First-principles data

## tetragonal Zr2Pd9Zn (P4/mmm, tetragonal)
r2SCAN results
number of electrons in occupied 4d states per Zr atom: 2.8
barycentre of the filled part of the Zr 4d band referenced to the Fermi energy: -3.10 eV
number of electrons in occupied 4d states per Pd atom: 9.3
barycentre of the filled part of the Pd 4d band referenced to the Fermi energy: -2.88 eV
number of electrons in occupied 3d states per Zn atom: 10
barycentre of the filled part of the Zn 3d band referenced to the Fermi energy: -6.86 eV

## wurtzite cadmium sulphide
G0W0 from r²SCAN results
G₀W₀ onset energy for fast impact ionization by hot electrons: 8.1 eV
one-shot GW band gap adopted for the impact-ionization rate calculation: 2.43 eV
onset energy of fast impact ionization for holes (G0W0): 12.2 eV
G0W0 electron lifetime at 15 eV above the CBM: 0.69 fs
experiment: band gap = 2.42 eV (hexagonal)

## cubic Sr19In8N7 (Fm-3m, cubic)
r²SCAN+rVV10 results
density of states at the Fermi level: 0.19 per eV per atom

## orthorhombic CaSn2S5 (Pmmn, orthorhombic)
GW (G0W0 from PBEsol) results
calculated electronic band gap: 2.33 eV

## Cs2Na2P2Se6 (C2/m)
r²SCAN + spin-orbit coupling results
SOC-induced valence-band spin splitting: 0.00 meV
linear spin-splitting coefficient for holes: 0.00 eV Å
conduction-band spin splitting: 0.00 meV
coefficient α of the linear-in-k spin splitting in the conduction band: 0.00 eV Å

## tetragonal Ag2MgGeS4 (I-4, tetragonal), point defect V_Mg, at the defect's most favorable μ limit
r²SCAN with HSE06 band edges results
remark: further charges may be stable
defect formation enthalpy with the Fermi energy at midgap: 1.07 eV

## monoclinic Ca2NiGa2 (C2/m, monoclinic)
r2SCAN results
remark: metallic, and in good metals electrons carry most of the heat
Pugh ratio (K/G): 2.66
longitudinal sound velocity: 4.27 km s⁻¹
transverse sound velocity: 2.14 km s⁻¹
average sound velocity: 2.40 km s⁻¹
Debye temp.: 256 K
theoretical minimum κL: 0.61 W/(m K)

## tetragonal Cs3NbCl7 (P4/mbm, tetragonal)
r²SCAN+rVV10 results
effective DOS Nv (T = 300 K): 6.5e+20 per cm³
splitting between the top valence band and the next same-spin band: 0.00 eV
separation of the valence-band edges of the two spin channels: 1.77 eV